We ran r2SCAN+rVV10 on Hg(IO3)2 [#14] and found that its volume of the conventional unit cell (36 atoms) is 546.5 Å³.
We ran r²SCAN on HfV5 [P-3m1] and found that its volume of the conventional unit cell is 88.21 Å³, its number of atoms in the cell is 6 and its volume per atom is 14.70 Å³.
When CrS [#160] is calculated with r²SCAN, the volume of the conventional unit cell (hexagonal axes) is 304.2 Å³ and the number of atoms in the cell is 18.
We ran r²SCAN on SrO4 [C2/c] and found that its volume of the conventional unit cell (20 atoms) is 247.1 Å³.
When MnPSe3 [R-3] is calculated with r²SCAN, the volume of the conventional unit cell (hexagonal axes) is 741.0 Å³, the number of atoms in the cell is 30 and the volume per atom is 24.70 Å³.
We ran SOGGA11 on In5C3As [#186] and found that its volume of the conventional unit cell is 351.1 Å³, its number of formula units Z is 2 and its volume per atom is 19.51 Å³.
When IrCuO4 [#65] is calculated with LDA (remark: doubtful), the volume of the conventional unit cell is 120.0 Å³ and the number of atoms in the cell is 12.
We ran r²SCAN on V2Ru3Be [#123] and found that its volume of the conventional unit cell (Z = 1) is 75.00 Å³ and its volume per atom is 12.50 Å³.
We ran rev-vdW-DF2 on pyrite-type MgTe2 and found that its volume of the conventional unit cell is 352.2 Å³, its number of atoms in the cell is 12 and its volume per atom is 29.35 Å³.
When LaTaN2O [P4mm] is calculated with PBEsol, the volume of the conventional unit cell (5 atoms) is 66.78 Å³.
When BaMnF6 [R-3m] is calculated with r²SCAN, the volume of the conventional unit cell (hexagonal axes, 24 atoms) is 330.2 Å³ and the volume per atom is 13.76 Å³.
When MgHgS2 [#26] is calculated with r²SCAN, the volume of the conventional unit cell is 194.2 Å³ and the number of formula units Z is 2.
When Pb2MgSe2Te [#71] is calculated with r²SCAN, the volume of the conventional unit cell is 338.8 Å³ and the number of formula units Z is 2.
We ran PET-OMAD-S (machine-learned potential) on Sb5Se4 [#87] and found that its volume of the conventional unit cell is 468.8 Å³ and its number of formula units Z is 2.
We ran PBEsol on Sn3C6Si [R3m] and found that its volume of the conventional unit cell (hexagonal axes) is 396.8 Å³ and its number of formula units Z is 3.
We ran MACE-MPA-0 (machine-learned potential) on Hf5ZrGa2O2 [Amm2] and found that its volume of the conventional unit cell is 328.8 Å³, its number of atoms in the cell is 20 and its volume per atom is 16.44 Å³.
We ran PBE on SmRu [Pnma] and found that its volume of the conventional unit cell is 194.9 Å³, its number of atoms in the cell is 8 and its volume per atom is 24.36 Å³.
When CuCrO4 [P-1] is calculated with r2SCAN+U+rVV10, the volume of the conventional unit cell (Z = 4) is 273.8 Å³ and the volume per atom is 11.41 Å³.
We ran r²SCAN on Li2CuSiP [#44] and found that its volume of the conventional unit cell (Z = 2) is 147.2 Å³.
When Y2Th4SnSe12 [#6] is calculated with r2SCAN+rVV10, the volume of the conventional unit cell is 487.3 Å³ and the number of atoms in the cell is 19.
We ran PBEsol+D3(BJ) on CsRb2BiF6 [#146] and found that its volume of the conventional unit cell (hexagonal axes, Z = 3) is 651.9 Å³.
We ran PBEsol on TiAl2 [#63] and found that its volume of the conventional unit cell (12 atoms) is 189.9 Å³.
When AlSn16(BF4)7F28 [#8] is calculated with r2SCAN+rVV10, the volume of the conventional unit cell (160 atoms) is 2440 Å³.
When Sc3IrGa5 [#189] is calculated with r²SCAN, the volume of the conventional unit cell (Z = 1) is 156.2 Å³.
When RuPt [#166] is calculated with MACE-MPA-0 (machine-learned potential), the volume of the conventional unit cell (hexagonal axes) is 88.24 Å³ and the number of formula units Z is 3.
When HfCo2GeSi4 [#6] is calculated with SevenNet-0 (machine-learned potential), the volume of the conventional unit cell is 119.5 Å³ and the number of formula units Z is 1.
When BaCdPt2Al [#119] is calculated with OFR2, the volume of the conventional unit cell (Z = 2) is 220.5 Å³ and the volume per atom is 22.05 Å³.
When TiSn2Se6 [#148] is calculated with r2SCAN+D3(BJ) (remark: doubtful: it relaxed to a cell whose proportions differ from the given one's by over 8%), the volume of the conventional unit cell (hexagonal axes) is 678.0 Å³, the number of atoms in the cell is 27 and the volume per atom is 25.11 Å³.
When LaYCrO6 [P2/c] is calculated with r²SCAN, the volume of the conventional unit cell (36 atoms) is 476.6 Å³.
We ran r2SCANh on Li2MoO4 [#82] and found that its volume of the conventional unit cell is 184.9 Å³ and its number of formula units Z is 2.
We ran PBEsol on Cs2CdClI3 [Immm] and found that its volume of the conventional unit cell (14 atoms) is 590.4 Å³ and its volume per atom is 42.17 Å³.
We ran PBEsol on Ir7NiSn2Ge2 [#8] and found that its volume of the conventional unit cell (Z = 2) is 357.0 Å³ and its volume per atom is 14.88 Å³.